Calculated properties

DFT (r2SCAN) gives ThNi2B2C [I4/mmm] a Drude plasma energy of 5.3 eV, a r.m.s. band velocity at the Fermi level of 0.48 ×10⁶ m/s, a Fermi-level density of states g(E$_F$) summed over spin of 0.54 per eV per atom, a λ$_{ep}$ of 0.78, a transport e-ph coupling strength (λ$_{tr}$) of 0.83 and an energy below which phonons contribute 50% of the transport coupling constant λ$_{tr}$ of 19 meV. PBEsol + spin-orbit coupling gives L21 Ni$_2$HfGa a Drude plasma energy of 4.2 eV, a r.m.s. band velocity at the Fermi level of 0.36 ×10⁶ m/s, a logarithmic average phonon frequency ω$_{log}$ of 8.6 meV, an Allen–Dynes root-mean-square phonon frequency ω$_2$ of 12 meV, a λ⟨ω²⟩ of 130 meV² and a phonon energy at which the cumulative electron-phonon coupling λ(ω) reaches half its total of 7.6 meV.